Calculated properties

[r2SCAN+rVV10] amorphous ZnO–SnO2 (52 mol% ZnO, 48 mol% SnO2) (remark: a learned potential made the glass): harmonic heat capacity (500 K) = 0.487 J/(g K), harmonic heat capacity (600 K) = 0.502 J/(g K)